crystal & space group & system & functional & result \\
\hline
Al$_{2}$InN$_{3}$ & Cmc2$_{1}$ & - & PBEsol & lowest Γ-point phonon frequency excluding acoustic modes (imaginary reported as negative) 126.3 cm^-1; average κ$_{L}$ at 300 K 59.60 W/(m K); average κ$_{L}$ at 300 K (isotopically pure) 59.80 W/(m K) \\
Na2NbVS4 & P-6m2 & - & LDA & lowest Γ-point phonon frequency excluding acoustic modes (imaginary reported as negative) 61.90 cm^-1 \\
AlO & Imm2 & on the lattice of GaO & PET-OMAD-S (machine-learned potential) & lowest Γ-point phonon frequency excluding acoustic modes (imaginary reported as negative) 190.2 cm^-1 \\
Sn$_{3}$HfS$_{6}$Se$_{2}$ & C2/m & - & PET-OMat-S (machine-learned potential) & lowest Γ-point phonon frequency excluding acoustic modes (imaginary reported as negative) 36.63 cm^-1 \\